Simulation summary

[r²SCAN] Pb2SnHgSe4 in P2/m: conventional cell volume = 219.2 Å³, number of formula units Z = 1
[PBE+D3(BJ)] Ta3WS8 in Imm2: conventional cell volume = 444.3 Å³, number of formula units Z = 2, volume per atom = 18.51 Å³
[optB88-vdW] Ge2SSe in Pmn21: conventional cell volume (8 atoms) = 192.8 Å³
[HSE] MoB2O6 in C2: conventional cell volume = 2206 Å³, number of atoms in the cell = 144